Calculated properties

[r²SCAN] Sc3As2Te in C2/m: volume of the unit cell (Z = 4) = 530.2 Å³
[PET-OMat-S (machine-learned potential)] ScIr2Co in C2/m: unit cell volume = 115.6 Å³, number of atoms in the cell = 8
[r²SCAN+rVV10] Fr4AuCl3 in Cmmm: unit cell volume (Z = 2) = 717.6 Å³
[PBEsol] Ir4BiSb3Se4 in R3: volume of the conventional unit cell (hexagonal axes, Z = 3) = 720.3 Å³
[PBE] Sn4SiGe3 in Pm: cell volume V = 235.0 Å³, number of formula units Z = 1
[HSE06] WRu2Cu in Pmmm: unit cell volume (Z = 1) = 54.52 Å³
[MACE-MPA-0 (machine-learned potential)] ScGaN2 in Imma: unit-cell volume (32 atoms) = 342.4 Å³, volume per atom = 10.70 Å³
[Stillinger-Weber (force field)] Hg5SSe4 in I-4m2: cell volume = 550.2 Å³, number of formula units Z = 2